Simulation summary

[r²SCAN] Sr3Lu4O9 (R3): energy above the convex hull = 53 meV per atom, cohesive energy of the solid = 6.52 eV/atom, density ρ = 7.50 g cm⁻³
[r²SCAN+rVV10] Cs3Ge2Cl9 (P3m1, No. 156): energy above the convex hull = 0.0 meV per atom, cohesive energy of the solid = 3.29 eV/atom, density ρ = 3.49 g cm⁻³
[r²SCAN+rVV10] potassium strontium plutonium bromide KSrPuBr6 (P-31c, No. 163): energy above the convex hull = 52 meV per atom, cohesive energy of the solid = 3.80 eV/atom, density ρ = 4.15 g cm⁻³, SOC-corrected formation energy = -2.065 eV/atom
[r²SCAN+U] ZnNi2TeO6 (Pnnm, No. 58): energy above the convex hull = 58 meV per atom, density ρ = 6.18 g cm⁻³, SOC-corrected formation energy = -1.297 eV/atom